HSE06 gives TaV3O10 (#1) a calculated VBM–CBM gap of 3.12 eV.
HSE06 gives Fe4Rh3Ir (#47) a calculated VBM–CBM gap of 0.00 eV.
HSE06 predicts that C18H16N2O (#2) has a calculated VBM–CBM gap of 2.85 eV.
HSE06 gives MnSe (#36) a calculated VBM–CBM gap of 3.19 eV. Experiment gives MnSe (NaCl type, Fm-3m) a band gap of 2.5 eV.
evGW0@r2SCAN predicts that ScCuTe2 (P-421m) has a calculated VBM–CBM gap of 1.08 eV.
HSE06 gives C4H6ON2S2 (P-1) a calculated VBM–CBM gap of 3.74 eV.
r2SCAN+rVV10 predicts that Cs2MgGeTe4 (Fddd) has a calculated VBM–CBM gap of 1.16 eV.
HSE06 predicts that a random alloy of Hf0.875Zr0.125SiO4 (I41/amd) has a calculated VBM–CBM gap of 6.78 eV.
HSE06 gives Cd2MnSe3 (#186) (with the lattice vectors of Cd2MnS3) a calculated VBM–CBM gap of 1.62 eV.
HSE06 gives Cd3N2 (#164) a calculated VBM–CBM gap of 0.00 eV.
HSE06 predicts that K2InGaSb2 (#8) has a calculated VBM–CBM gap of 0.36 eV.
r2SCAN gives K2Ac2RhO7 (#167) a calculated VBM–CBM gap of 0.44 eV.